InAgMg2Se4 (space group I-42m, No. 121); DFT-r2SCAN; static k value 8